Simulation summary

cubic BaMn3Cr4O12 (space group Im-3) by HSE06 → largest sphere-integrated Mn moment magnitude 3.40 μ_B, largest sphere-integrated Cr moment magnitude 2.35 μ_B
monoclinic C14H16N2O6Zn (space group P2_1/c) by r²SCAN+rVV10 → overall nucleus-to-nucleus thickness of the 2D sheet 6.77 Å, bulk interlayer spacing 5.53 Å, nearest atom-pair distance across the interlayer gap 1.74 Å
orthorhombic Y2Ir3Si5 (space group Ibam), (010) surface by r2SCAN → work function 4.00 eV
BaRhBN (space group P4/nmm) by r2SCAN → stiffness matrix element C11 155 GPa, stiffness matrix element C12 117 GPa, stiffness matrix element C13 60.8 GPa, stiffness matrix element C33 147 GPa, stiffness matrix element C44 30.3 GPa, stiffness matrix element C66 83.4 GPa